Calculated properties

| Compound | Case | Theory | Association energy for Ti_{Hf}^{+1} + Zr_{Hf}^{0} ⇌ (Ti_{Hf}-Zr_{Hf})^{+1} (positive means attraction) [eV] | Association energy for Ti_{Hf}^{0} + Zr_{Hf}^{0} ⇌ (Ti_{Hf}-Zr_{Hf})^{0} (positive means attraction) [eV] | Association energy for Ti_{Hf}^{-1} + Zr_{Hf}^{0} ⇌ (Ti_{Hf}-Zr_{Hf})^{-1} (positive means attraction) [eV] | Association energy for Ti_{Hf}^{-2} + Zr_{Hf}^{0} ⇌ (Ti_{Hf}-Zr_{Hf})^{-2} (positive means attraction) [eV] |
|---|---|---|---|---|---|---|
| baddeleyite-type HfO2 | titanium–zirconium defect pair (Ti_{Hf}–Zr_{Hf}) | DFT-HSE06 | -0.01 | 0.01 | 0.02 | 0.06 |